Calculated properties

We ran r2SCAN on La2MoO6 (space group C2/c) and found that its elastic constant C44 is 47.3 GPa, its elastic constant C55 is 55.0 GPa, its elastic constant C66 is 37.4 GPa, its elastic constant C15 is 8.1 GPa, its elastic constant C25 is 6.9 GPa and its elastic constant C35 is 11.4 GPa. When Ti5CN4 (space group Immm) is calculated with r2SCAN, the elastic constant C44 is 190 GPa, the elastic constant C55 is 231 GPa and the elastic constant C66 is 192 GPa. We ran r2SCAN on Zr2RuPd (space group P4/mmm) and found that its elastic constant C11 is 244 GPa, its elastic constant C12 is 121 GPa, its elastic constant C13 is 143 GPa, its elastic constant C33 is 208 GPa, its elastic constant C44 is 45.3 GPa and its elastic constant C66 is 41.4 GPa. When 39H-SiC (space group P3m1) is calculated with r2SCAN, the elastic constant C11 is 524 GPa, the elastic constant C12 is 110 GPa, the elastic constant C13 is 51.3 GPa, the elastic constant C33 is 575 GPa, the elastic constant C44 is 173 GPa and the elastic constant C14 is -4.4 GPa. When Ba2Cu2USe5 (space group C2/m) is calculated with r2SCAN+rVV10, the elastic constant C44 is 26.3 GPa, the elastic constant C55 is 30.3 GPa, the elastic constant C66 is 35.4 GPa, the elastic constant C15 is -0.2 GPa, the elastic constant C25 is 0.5 GPa and the elastic constant C35 is -5.9 GPa. We ran r2SCAN on Ag2MgF8 (space group P21/c) and found that its elastic constant C11 is 72.6 GPa, its elastic constant C12 is 14.3 GPa, its elastic constant C13 is 28.5 GPa, its elastic constant C22 is 44.3 GPa, its elastic constant C23 is 17.4 GPa and its elastic constant C33 is 74.0 GPa. When SrNi6As2 (space group P4/mmm) is calculated with r2SCAN, the elastic constant C11 is 207 GPa, the elastic constant C12 is -1.3 GPa, the elastic constant C13 is 80.9 GPa, the elastic constant C33 is 99.2 GPa, the elastic constant C44 is 45.7 GPa and the elastic constant C66 is 2.4 GPa. When La2NiGa2 (space group C2/m) is calculated with r2SCAN, the elastic constant C46 is -7.8 GPa. When FeCo6 (space group C2/m) is calculated with r2SCAN, the elastic constant C46 is 27.6 GPa. When Y8CSe3S4 (space group R-3m) is calculated with r2SCAN, the elastic constant C11 is 162 GPa, the elastic constant C12 is 49.1 GPa, the elastic constant C13 is 62.3 GPa, the elastic constant C33 is 150 GPa, the elastic constant C44 is 73.5 GPa and the elastic constant C14 is -22.5 GPa. We ran r2SCAN+rVV10 on CoPt2Te6 (space group P-31m) and found that its elastic constant C11 is 164 GPa, its elastic constant C12 is 54.0 GPa, its elastic constant C13 is 29.2 GPa, its elastic constant C33 is 54.0 GPa, its elastic constant C44 is 28.8 GPa and its elastic constant C15 is 14.4 GPa. We ran r2SCAN on Hf2N2S (space group Immm) and found that its elastic constant C11 is 295 GPa, its elastic constant C12 is 98.3 GPa, its elastic constant C13 is 73.0 GPa, its elastic constant C22 is 293 GPa, its elastic constant C23 is 86.0 GPa and its elastic constant C33 is 211 GPa. We ran r2SCAN on YCo2Al5 (space group Immm) and found that its elastic constant C44 is 39.5 GPa, its elastic constant C55 is 64.0 GPa and its elastic constant C66 is 80.4 GPa. When La2CuAl2 (space group C2/m) is calculated with r2SCAN, the elastic constant C46 is 3.7 GPa. When NaPTeO5 (space group P-1) is calculated with r2SCAN, the elastic constant C44 is 35.7 GPa, the elastic constant C55 is 23.5 GPa, the elastic constant C66 is 31.4 GPa, the elastic constant C14 is -4.7 GPa, the elastic constant C15 is 17.5 GPa and the elastic constant C16 is -2.2 GPa. When CaB4O6F2 (space group P-1) is calculated with r2SCAN, the elastic constant C11 is 145 GPa, the elastic constant C12 is 22.1 GPa, the elastic constant C13 is 30.6 GPa, the elastic constant C22 is 203 GPa, the elastic constant C23 is 11.0 GPa and the elastic constant C33 is 63.0 GPa.